Computed values

Calculations on Cu₄Ag₃Ru in P2/m with DFT (PBEsol) yield an average Ru-site bond length (12 nearest neighbors) of 2.727 Å.